optB88-vdW predicts that RhAl3 (space group Pm-3m) has a cell volume V of 58.09 Å³ and a number of atoms in the cell of 4. r2SCAN predicts that the potassium indium gallium telluride K2InGaTe4 (space group I-4, no. 82) has a cell volume V of 617.3 Å³ and a number of formula units Z of 2. PBE predicts that TiRuO3 (space group R-3) has a cell volume V (hexagonal axes) of 316.4 Å³ and a number of atoms in the cell of 30. r2SCAN+rVV10 gives the titanium sulfide TiS2 (space group R3m, no. 160) a cell volume V (hexagonal axes, 9 atoms) of 174.6 Å³ and a volume per atom of 19.40 Å³. vdW-DF3-opt2 predicts that the barium technetium hydride Ba2TcH7 (space group Cm, no. 8) has a cell volume V (Z = 2) of 279.3 Å³. SCAN predicts that LiAg2 intermetallic (space group P-3m1, no. 164) has a cell volume V of 48.88 Å³ and a number of formula units Z of 1. PBEsol predicts that Sr3AsSb (space group Pmmn, no. 59) has a cell volume V (Z = 2) of 345.1 Å³. MACE-MPA-0+D3(BJ) (machine-learned potential) gives CuP2BiSe6 (space group P-31c) a cell volume V (Z = 2) of 485.2 Å³ and a volume per atom of 24.26 Å³. PBEsol gives Ti3Co3RuAl intermetallic (space group C2221, no. 20) a cell volume V of 409.7 Å³, a number of atoms in the cell of 32 and a volume per atom of 12.80 Å³. r2SCAN+D3 predicts that SrCl2·2H2O (space group C2/c, no. 15) has a cell volume V of 472.7 Å³ and a number of atoms in the cell of 36. r2SCAN+rVV10 predicts that the sodium strontium cadmium antimonide NaSr2Cd2Sb3 (space group Pnma, no. 62) has a cell volume V (32 atoms) of 972.8 Å³. r2SCAN gives Pd13Ga2 intermetallic (space group P-1, no. 2) a cell volume V of 221.8 Å³, a number of formula units Z of 1 and a volume per atom of 14.79 Å³. r2SCAN predicts that AgIn3 intermetallic (space group Cmmm, no. 65) has a cell volume V of 187.7 Å³ and a number of formula units Z of 2. PBEsol gives Zr5W intermetallic (space group C2/m, no. 12) a cell volume V of 250.8 Å³ and a number of atoms in the cell of 12. SCAN+rVV10 predicts that Sc5AsTe4 (space group Immm, no. 71) has a cell volume V (20 atoms) of 485.0 Å³. HSE06 predicts that Mg4SnSe5 (space group Imm2) has a cell volume V (Z = 2) of 565.5 Å³. r2SCAN gives the barium nickel gallium phosphide Ba2Ni2GaP (space group Cmc21, no. 36) a cell volume V of 576.7 Å³, a number of atoms in the cell of 24 and a volume per atom of 24.03 Å³. PET-OMat-S (machine-learned potential) gives CoNiSn2 intermetallic (space group Pnnm, no. 58) a cell volume V of 138.7 Å³, a number of formula units Z of 2 and a volume per atom of 17.34 Å³. PBEsol gives the scandium indium sulfide ScInS2 (space group R3m, no. 160) a cell volume V (hexagonal axes, Z = 3) of 257.9 Å³. r2SCAN+rVV10 predicts that IrSBr (space group C2/m, no. 12) has a cell volume V (12 atoms) of 255.6 Å³. HSE06 predicts that MgYPt4 intermetallic (space group F-43m, no. 216) has a cell volume V of 427.2 Å³, a number of atoms in the cell of 24 and a volume per atom of 17.80 Å³. r2SCAN predicts that Mn2Ir3(CN)7 (space group Cm, no. 8) has a cell volume V of 526.7 Å³ and a number of atoms in the cell of 38. MACE-MPA-0 (machine-learned potential) predicts that WMoCo2 (space group Cmmm) has a cell volume V (8 atoms) of 104.1 Å³. SOGGA predicts that the rubidium potassium sodium phosphide RbKNaP (space group P63mc, no. 186) has a cell volume V of 249.5 Å³ and a number of atoms in the cell of 8.